First-principles data

At the r2SCAN+U+rVV10 level, molysite (ferric chloride) (space group R-3) shows an energy of exfoliation of 12.4 meV/Å^2.